Computed values

Crystal	Symmetry	Theory	Remark	E_mix (ref. Ca2O2Cl3 and Ca2O2Br3, both C2/m) [meV/atom]
monoclinic Br2Ca2ClO2	Cm	PBEsol	doubtful: the cell and its end members may not have kept one structure	-9.876